DFT results

formula, symmetry, functional, result
Ag3NaGe2O6, P63/mcm, r2SCAN, cell volume (Z = 2) 291.1 Å³
MoTiN2, P-3m1, SevenNet-l3i5 (machine-learned potential), unit-cell volume 40.52 Å³; number of formula units Z 1
Cd3Hg2S2Te3, Cm, LDA, unit cell volume 583.0 Å³; number of formula units Z 2
SnPbSTe, Cm, PBEsol, conventional cell volume (16 atoms) 454.8 Å³
TlTe, Fm-3m, r2SCAN+rVV10, conventional cell volume (Z = 4) 253.8 Å³
ordered In0.25Al0.75Sb0.5As0.5, Amm2, MACE-MPA-0 (machine-learned potential), volume of the unit cell (16 atoms) 445.7 Å³
MnCsO2, I-4, r2SCAN+U, unit cell volume (Z = 4) 302.4 Å³; volume per atom 18.90 Å³
PdPtHf4, P4/mmm, PBEsol, cell volume V 112.4 Å³; number of formula units Z 1